First-principles data

a model fitted to full electron-phonon transport (PBEsol, on bands fitted to HSE06's) gives rock-salt BaO in Fm-3m a highest direction-averaged electron power factor (PF), modelled by a fit to full matrix elements of 5.5 μW/(cm K²).